Calculated properties

Crystal, Space group, Method, Remark, Result, experimental value
Fe3Sc2Si5, P4/mnc, r²SCAN, -, modulus of rigidity 113 GPa; elastic modulus 275 GPa; Poisson's ratio σ 0.21; mass density 4.95 g/cc; modulus of hydrostatic compression 157 GPa; universal anisotropy index A^U 0.07, density 4.82 g/cm³
Cd3YbO4, Cmmm, r²SCAN, -, imaginary part of the dielectric constant due to interband transitions at 3 eV 0.42; imaginary part of the dielectric constant due to interband transitions at 5 eV 3.8, -
Al2ZnTe4, I-4, r2SCAN+rVV10, -, distance to the convex hull 0.0 meV atom⁻¹; cohesion energy 3.29 eV per atom; mass density 4.91 g/cc; formation energy per atom including spin-orbit coupling -0.542 eV per atom, density 4.95 g/cm³ (defect chalcopyrite (uncertain))
a-B3C6H (density 1.807 g/cm³), -, r2SCAN+rVV10, a learned potential made the glass; this method failed its lab check; its conductivities tend to be low, κ_AF(100 K) 0.393 W/m·K; κ_AF(150 K) 0.673 W/m·K; κ_AF(200 K) 0.940 W/m·K; κ_AF(250 K) 1.17 W/m·K; κ_AF(400 K) 1.64 W/m·K; κ_AF(500 K) 1.82 W/m·K, -